Computed values

We ran SevenNet-l3i5 (machine-learned potential) on NaO [P63/mmc] and found that its cell volume V (8 atoms) is 103.5 Å³.
When ZnCu6Si [P-6m2] is calculated with PET-MAD-S 1.6 (machine-learned potential), the cell volume V is 93.83 Å³ and the number of formula units Z is 1.
When VMnP [Pnma] is calculated with DFT-r2SCAN, the cell volume V (Z = 4) is 143.4 Å³.
We ran DFT-r2SCAN on Hf₄MnCo₃ [Pmmm] and found that its cell volume V (Z = 1) is 125.9 Å³ and its volume per atom is 15.74 Å³.
When HfIrGe [P6̄2m] is calculated with DFT-PBEsol, the cell volume V is 145.3 Å³ and the number of atoms in the cell is 9.
When BaCu₂ZnSe₃ [P4₂/mmc] is calculated with r2SCAN+rVV10, the cell volume V is 320.7 Å³, the number of formula units Z is 2 and the volume per atom is 22.91 Å³.
When Eu₂ZnN₂ [I4/mmm] is calculated with DFT-r2SCAN, the cell volume V (10 atoms) is 168.1 Å³ and the volume per atom is 16.81 Å³.
We ran r2SCAN+U+rVV10 on KV₂I₆ [C2/m] and found that its cell volume V (Z = 2) is 685.6 Å³.
We ran DFT-r2SCAN on Ba₄SrSn₅O₁₅ [P4/mmm] and found that its cell volume V is 349.0 Å³ and its number of formula units Z is 1.
We ran DFT-PBEsol on Mo₂Ge [P3̄1m] (remark: doubtful: it relaxed to a cell whose proportions differ from the given one's by over 8%) and found that its cell volume V (9 atoms) is 162.6 Å³.
When Rb2Au2ICl5 [P1] is calculated with DFT-PBEsol, the cell volume V is 303.0 Å³, the number of atoms in the cell is 10 and the volume per atom is 30.30 Å³.
When yttrium tetraboride (YB₄) [P4/mbm] is calculated with vdW-DF-cx, the cell volume V is 201.6 Å³, the number of formula units Z is 4 and the volume per atom is 10.08 Å³.
We ran PET-OMAD-S (machine-learned potential) on Mg₃HgTe₄ [P4̄3m] and found that its cell volume V is 269.0 Å³, its number of atoms in the cell is 8 and its volume per atom is 33.63 Å³.
We ran DFT-PBEsol on Fe₄MnPd₂Ni [P4/mmm] and found that its cell volume V (8 atoms) is 99.36 Å³.
We ran DFT-PBEsol on Ca₃Nb₂TiO₉ [P3̄m1] and found that its cell volume V (Z = 1) is 183.1 Å³.
When Ti2Zn2InGa [P-6m2] is calculated with PET-OMAD-S (machine-learned potential), the cell volume V is 96.20 Å³ and the number of formula units Z is 1.
We ran r2SCAN+D4 on KO₂Cl [Cmcm] and found that its cell volume V is 280.0 Å³ and its number of atoms in the cell is 16.
When YRuGeSi₂ [Fmm2] is calculated with DFT-r2SCAN, the cell volume V is 351.5 Å³ and the number of formula units Z is 4.
When IrRu7 [Fm-3m] is calculated with DFT-PBEsol, the cell volume V is 429.8 Å³ and the number of formula units Z is 4.
When monoclinic aluminum orthoniobate is calculated with DFT-r2SCAN, the cell volume V (Z = 4) is 281.8 Å³.
When K2MgSiTe4 [I-42m] is calculated with DFT-HSE06, the cell volume V is 536.3 Å³, the number of atoms in the cell is 16 and the volume per atom is 33.52 Å³.
When Mg2YBiO6 [R3] is calculated with vdW-DF3-opt2, the cell volume V (hexagonal axes, 30 atoms) is 370.0 Å³.
We ran DFT-PBE on copper dioxide (CuO₂) [P4₂/mnm] and found that its cell volume V (6 atoms) is 59.08 Å³.
When LaAlGe [I41md] is calculated with DFT-PBE, the cell volume V is 284.8 Å³ and the number of formula units Z is 4.